Computed values

Bi₇SbSe₁₂ (Pm) by HSE06+D3(BJ) => calculated band gap 1.35 eV
BiPtF₇ (P2₁/c) by HSE06 => calculated band gap 4.15 eV